compound  space group  system  method  remark  result
amorphous La76Sc24 oxide  -  -  r²SCAN+rVV10  a learned potential made the glass  dens. 5.86 g/cm3
clinoenstatite (MgSiO3)  P21/c  interstitial H  r²SCAN with HSE06 band edges  -  (+/-) defect level above the top of the valence band 4.61 eV; (+/-) defect level below the bottom of the conduction band 2.12 eV